{"formula": "orthorhombic LaZnZr₂N₄", "sg": "Cmcm", "xc": "DFT-r2SCAN", "volume of the unit cell [Å³]": 419.5, "number of formula units Z": 4}